{"formula": "lithium aluminum hydride", "sg": "Cmmm", "xc": "r²SCAN+rVV10", "unit-cell volume (12 atoms) [Å³]": 101.6, "volume per atom [Å³]": 8.470}
{"formula": "Na5PS", "sg": "P4/mmm", "xc": "rSCAN", "conventional cell volume [Å³]": 152.7, "number of formula units Z": 1}
{"formula": "ScIn2AlN4", "sg": "C2/m", "xc": "PET-OMat-S (machine-learned potential)", "cell volume [Å³]": 184.5, "number of formula units Z": 2}
{"formula": "Hf2ZrSnS8", "sg": "Pm", "xc": "r²SCAN+D3(BJ)", "cell volume [Å³]": 271.7, "number of formula units Z": 1}
{"formula": "lead bromochloride", "sg": "Imma", "xc": "r²SCAN+rVV10", "cell volume [Å³]": 1465, "number of atoms in the cell": 48, "volume per atom [Å³]": 30.52}
{"formula": "Y(OH)2Cl", "sg": "P2_1/m", "xc": "r²SCAN+rVV10", "volume of the conventional unit cell [Å³]": 139.7, "number of atoms in the cell": 12}
{"formula": "KZnP", "sg": "P-6m2", "xc": "PET-MAD-S 1.6 (machine-learned potential)", "conventional cell volume (Z = 1) [Å³]": 72.19}
{"formula": "Zr2TiGeO8", "sg": "P2", "xc": "DFT-r2SCAN", "volume of the unit cell (12 atoms) [Å³]": 133.0}
{"formula": "V2Fe3Pt3", "sg": "C222", "xc": "MACE-MPA-0 (machine-learned potential)", "conventional cell volume (16 atoms) [Å³]": 218.3, "volume per atom [Å³]": 13.64}
{"formula": "Sc2In2GaN5", "sg": "C2/m", "xc": "DFT-r2SCAN", "unit cell volume (20 atoms) [Å³]": 230.4}
{"formula": "InGa2AlO6", "sg": "Cm", "xc": "MACE-MPA-0 (machine-learned potential)", "conventional cell volume [Å³]": 231.8, "number of formula units Z": 2}
{"formula": "SrGe2P2", "sg": "R-3m", "xc": "r²SCAN+rVV10", "unit-cell volume (hexagonal axes) [Å³]": 327.6, "number of formula units Z": 3}
{"formula": "Pb2Si2GeC3", "sg": "Fmm2", "xc": "MACE-MPA-0 (machine-learned potential)", "volume of the conventional unit cell [Å³]": 531.0, "number of formula units Z": 4}
{"formula": "GaAl2Sb3", "sg": "P3m1", "xc": "DFT-PBEsol", "cell volume [Å³]": 174.5, "number of atoms in the cell": 6}
{"formula": "Ca2Ag2SiO5", "sg": "C2", "xc": "DFT-r2SCAN", "unit-cell volume (160 atoms) [Å³]": 2470}
{"formula": "Au2Pd2In", "sg": "C2/m", "xc": "DFT-HSE06", "cell volume [Å³]": 169.5, "number of formula units Z": 2}
{"formula": "Ru2Pt", "sg": "P-62m", "xc": "r²SCAN+rVV10", "cell volume V (Z = 2) [Å³]": 83.72}
{"formula": "GdRhBe", "sg": "Pnma", "xc": "DFT-PBE", "conventional cell volume (Z = 4) [Å³]": 206.9}
{"formula": "cesium germanium bromide", "sg": "P2_12_12_1", "xc": "HSE06+D3", "conventional cell volume [Å³]": 684.0, "number of atoms in the cell": 20}
{"formula": "Mg2Cd2ZnSe5", "sg": "Imm2", "xc": "r²SCAN+rVV10", "unit cell volume [Å³]": 523.3, "number of formula units Z": 2, "volume per atom [Å³]": 26.16}
{"formula": "WMn2P12", "sg": "C2/c", "xc": "DFT-r2SCAN", "unit cell volume (60 atoms) [Å³]": 867.0}
{"formula": "Mo5B6", "sg": "Cmmm", "xc": "DFT-PBEsol", "unit-cell volume (Z = 2) [Å³]": 214.1}
{"formula": "CaCdSn2O6", "sg": "R3", "xc": "DFT-HSE06", "unit-cell volume (hexagonal axes) [Å³]": 374.4, "number of atoms in the cell": 30}
{"formula": "Hg2Zn3S5", "sg": "R3m", "xc": "DFT-PBEsol", "unit cell volume (hexagonal axes) [Å³]": 645.4, "number of atoms in the cell": 30}